First-principles data

Within hybrid DFT (HSE06), AgBiF₄ (I4₁/amd, #141) is found to have a theoretical minimum vertical gap between the valence and conduction bands of 4.87 eV, a theoretical band gap with SOC of 4.14 eV and a theoretical lowest direct energy gap with spin–orbit effects of 4.21 eV.